Calculations on C12H16OSe2 (space group P-1) with r²SCAN+rVV10 yield a field gradient Vzz (O) of -18.6 ×10²¹ V/m², a field gradient's asymmetry (O) of 0.92, a quadrupole coupling size (O) of 11.5 MHz and a highest NQR line (O) of 3.08 MHz.